{"compound": "monoclinic HfO2", "space_group": "P21/c", "system": "Nb on Hf's site next to S on O's site", "method": "HSE06", "remark": "a level of Nb_Hf–S_O may be missing", "binding energy (positive = bound) for Nb_Hf^{+} + S_O^{4+} ⇌ (Nb_Hf-S_O)^{5+} [eV]": -0.62, "binding energy (positive = bound) for Nb_Hf^{+} + S_O^{2+} ⇌ (Nb_Hf-S_O)^{3+} [eV]": -0.28, "binding energy (positive = bound) for Nb_Hf^{+} + S_O^{0} ⇌ (Nb_Hf-S_O)^{+} [eV]": 0.25, "binding energy (positive = bound) for Nb_Hf^{0} + S_O^{0} ⇌ (Nb_Hf-S_O)^{0} [eV]": 0.35, "binding energy (positive = bound) for Nb_Hf^{-} + S_O^{0} ⇌ (Nb_Hf-S_O)^{-} [eV]": 0.60}
{"compound": "hafnium zirconium oxide (HfZrO4)", "space_group": "Pc", "system": "F-on-O substitution complexed with a La-on-Hf substitution, an ordered alloy", "method": "HSE06", "remark": "the host may rearrange around F_O–La_Hf(+2); the host may rearrange around La_Hf(+2)", "binding energy (positive = bound) for Fermi level at the host's own trapped hole's level [eV]": 0.04}